* Al2 Cu3 Zn1 [Immm]: PET-MAD-S 1.6 (machine-learned potential) cell volume 305.1 Å³, number of atoms in the cell 24
* I1 La2 Ru2 [P6₃/mmc]: GGA-PBE volume of the unit cell 292.5 Å³, number of formula units Z 2
* CaFe2O4-type calcium gallate: r²SCAN unit cell volume 287.3 Å³, number of atoms in the cell 28, volume per atom 10.26 Å³
* Al1 Ir2 Mn1 [P4/mmm]: r²SCAN unit-cell volume 54.56 Å³, number of formula units Z 1
* MnIn16Ga18SiAs36 [Pm]: r2SCAN+rVV10 conventional cell volume 1794 Å³, number of formula units Z 1
* Ba1 O6 Sr1 Zr2 [Amm2]: rigid-ion Morse (force field) (remark: doubtful) unit-cell volume 291.5 Å³, number of formula units Z 2
* defect chalcopyrite cadmium gallium selenide: r²SCAN unit cell volume (14 atoms) 365.4 Å³
* Cl2 Cu1 O12 Te4 Zn4 [P-1]: r2SCAN+U unit cell volume (23 atoms) 374.2 Å³
* Ag1 F6 In1 K2 [Fm-3m]: r²SCAN unit cell volume 685.9 Å³, number of formula units Z 4, volume per atom 17.15 Å³
* beta-polonium: GGA-PBEsol unit cell volume (hexagonal axes) 107.0 Å³, number of atoms in the cell 3, volume per atom 35.65 Å³
* C6 Fe1 N6 Pb2 [P-3]: LDA+U (remark: doubtful: it relaxed to a cell whose proportions differ from the given one's by over 8%) unit-cell volume 230.0 Å³, number of formula units Z 1
* F2 O1 Pb2 [P-3m1]: r²SCAN unit cell volume (5 atoms) 87.10 Å³
* L12 AuCu₃ [Pm-3m]: GGA-PBEsol unit cell volume 51.15 Å³, number of formula units Z 1
* β-Sn [I41/amd]: MACE-MPA-0 (machine-learned potential) unit cell volume 113.7 Å³, number of atoms in the cell 4
* RbTlMn2Br8 [P-3]: r2SCAN+U+rVV10 volume of the conventional unit cell 382.8 Å³, number of formula units Z 1
* Hg1 N1 P1 Sn1 [P-6m2]: rev-vdW-DF2 cell volume 84.71 Å³, number of formula units Z 1